Mo2TiZrSi2 in P4mm, #99; HSE06 hybrid DFT; cell volume V: 96.71 Å³; number of formula units Z: 1; volume per atom: 16.12 Å³
Ga2AgPt3 in P4/mmm, #123; GGA-PBEsol; cell volume V (6 atoms): 89.69 Å³; volume per atom: 14.95 Å³
Si2Sb3AsO14 in P3, #143; SevenNet-0 (machine-learned potential); cell volume V (20 atoms): 295.1 Å³; volume per atom: 14.76 Å³
IrMo2 in Fm-3m, #225; GGA-PBEsol; cell volume V: 212.2 Å³; number of atoms in the cell: 12; volume per atom: 17.68 Å³